First-principles data

| Crystal | Space group | Functional | Result |
|---|---|---|---|
| Ta3Mo5 | Pmmm | r²SCAN | unit-cell volume (8 atoms) 131.7 Å³ |
| Al2Pd3Sr | #191 | r²SCAN | conventional cell volume 110.8 Å³; number of formula units Z 1 |
| CsTlHgS2 | P2/c | N12 | unit cell volume 386.6 Å³; number of atoms in the cell 10 |
| LiAuIn | P63/mmc | r²SCAN | volume of the unit cell (6 atoms) 113.5 Å³; volume per atom 18.92 Å³ |
| Sc2AsBi | P4/mmm | MACE-MPA-0 (machine-learned potential) | volume of the conventional unit cell (4 atoms) 96.42 Å³; volume per atom 24.11 Å³ |
| SnPbSe2 | #160 | GGA-PBEsol | unit cell volume (hexagonal axes) 334.4 Å³; number of atoms in the cell 12; volume per atom 27.87 Å³ |
| Sn3SSe5 | Cm | PBE+D3(BJ) | volume of the unit cell (18 atoms) 451.8 Å³ |
| LuBi3O6 | C222 | r²SCAN+U | volume of the conventional unit cell 667.6 Å³; number of atoms in the cell 40 |
| T′-CuLa2O4 | #139 | r²SCAN | conventional cell volume 202.6 Å³; number of formula units Z 2 |
| Al3Pt2 | #164 | GGA-PBEsol | conventional cell volume 79.19 Å³; number of formula units Z 1; volume per atom 15.84 Å³ |
| NbNaO3 | #161 | r²SCAN+rVV10 | unit cell volume (hexagonal axes) 354.6 Å³; number of formula units Z 6; volume per atom 11.82 Å³ |
| CdO | #225 | PBEsol+U | unit-cell volume 103.2 Å³; number of formula units Z 4 |
| Ru2MnP | #225 | r²SCAN | conventional cell volume 202.1 Å³; number of formula units Z 4 |
| TiZrBa2O6 | #123 | SevenNet-l3i5 (machine-learned potential) | unit-cell volume 143.3 Å³; number of formula units Z 1 |
| ZnAlAsSe | R3m | r²SCAN+rVV10 | cell volume (hexagonal axes, 12 atoms) 270.6 Å³ |
| YKSSe | #160 | r²SCAN | cell volume (hexagonal axes, 12 atoms) 329.2 Å³ |
| RbTiBr3 | P63/mmc | PET-OMat-S (machine-learned potential) | cell volume V (10 atoms) 315.1 Å³ |
| Ag6IrSc | #225 | PET-MAD-S 1.6 (machine-learned potential) | unit cell volume 544.6 Å³; number of atoms in the cell 32; volume per atom 17.02 Å³ |
| Fe4MnBi5O15 | #1 | r²SCAN+U | volume of the unit cell (50 atoms) 627.0 Å³ |
| Al2MnF9 | #63 | PBE+U | cell volume V (Z = 4) 654.2 Å³ |
| CrAlO3 | #148 | r²SCAN+U | unit cell volume (hexagonal axes) 273.3 Å³; number of atoms in the cell 30 |
| ZnRu2Y2 | #71 | HSE | unit cell volume 198.0 Å³; number of formula units Z 2; volume per atom 19.80 Å³ |
| PtBa2Si | #160 | OFR2 | volume of the conventional unit cell (hexagonal axes) 430.9 Å³; number of atoms in the cell 12; volume per atom 35.91 Å³ |
| ZnCdMg2Te4 | #121 | PET-OMAD-S+D3(BJ) (machine-learned potential) | unit cell volume (16 atoms) 494.6 Å³ |